Simulation summary

At the PBEsol+D3 level, Ca$_{2}$Bi$_{2}$AlBO$_{8}$ (space group Cm) shows a cell volume (28 atoms) of 357.7 Å³ and a volume per atom of 12.78 Å³.

At the PET-MAD-S 1.6 (machine-learned potential) level, SrAu2Si2 (space group I4/mmm) shows a unit-cell volume (10 atoms) of 199.2 Å³.

At the MACE-MPA-0 (machine-learned potential) level, RuPt2AgAu4 (space group R-3m) shows a unit cell volume (hexagonal axes, 24 atoms) of 407.3 Å³.

At the DFT-PBEsol level, Pt2GaAl2 (space group P3m1) shows a volume of the conventional unit cell (Z = 1) of 79.69 Å³ and a volume per atom of 15.94 Å³.

At the r2SCAN+rVV10 level, NiO$_{2}$F$_{2}$ (space group P$\bar{1}$) shows a unit cell volume of 107.6 Å³ and a number of formula units Z of 2.

According to DFT-PBE, Ca$_{3}$IrSi (calcium iridium silicide) (space group Pmc2$_{1}$) has a cell volume V of 257.1 Å³, a number of formula units Z of 2 and a volume per atom of 25.71 Å³.

According to rev-vdW-DF2, NiTiO$_{2}$Br$_{2}$ (space group Pmm2) has a conventional cell volume (Z = 1) of 106.2 Å³.

According to DFT-PBE, antiperovskite Sr$_{3}$SnO (space group Pm$\bar{3}$m) has a unit-cell volume (5 atoms) of 138.5 Å³.